crystal  symmetry  case  functional  workfunction [eV]
V3GeC  Cmcm  (130) surface plane, outermost layer Ge, subsurface 3 V  r2SCAN  4.53
HoAlGe (holmium aluminum germanide)  Cmcm  (001) surface plane  r2SCAN+rVV10  4.11
Hf4ZrSTe9  Cm  sheet, 1 layer  r2SCAN+D3(BJ)  4.85
Rh6Zn5Si (rhodium zinc silicide)  Immm  (011) surface plane, outermost layer Rh, subsurface Zn  r2SCAN  4.36
Ti5Se4 (titanium selenide)  I4/m  (310) surface plane, outermost layer Se, subsurface Ti, Se and Ti  r2SCAN  3.61
intermetallic Y2MnRu3  P63/mmc  (0001) surface plane  r2SCAN  2.66
W2CoB2 (tungsten cobalt boride)  Immm  (011) surface plane, outermost layer half a plane of Co, subsurface WB  r2SCAN  4.53
Ba2BiCdO6 (barium bismuth cadmium oxide)  R-3  (01-15) surface plane  r2SCAN  4.65
intermetallic PdAu2Al6  Immm  (100) surface plane, 4.2 Å film  HSE06  4.63
HfZrSb (hafnium zirconium antimonide)  I4/mmm  (112) surface plane  r2SCAN  3.88
Y9Al3O2 (yttrium aluminum oxide)  P-3m1  (10-10) surface plane, outermost layer 2 Y, subsurface YAlO, 2 Y and YAlO  r2SCAN  3.20
Ta3B  R-3c  (10-14) surface  r2SCAN  3.75
intermetallic Zr6VGa2  -  slab cut parallel to the (10-10) plane, about 13 Å thick (on the ordered crystal's own axes), with Sn for the outermost Ga  optPBE-vdW  4.02
Ir4Si5 (iridium silicide)  P21/m  (001) surface plane, outermost layer half a plane of Si, subsurface Si and Ir  r2SCAN  4.69
NaCl-type LaBi  -  (111) surface plane, outermost layer half a plane of Bi, subsurface La  r2SCAN+rVV10  4.66
intermetallic Pd2AgSn  Fm-3m  (110) surface plane, 6.8 Å film  HSE12  4.50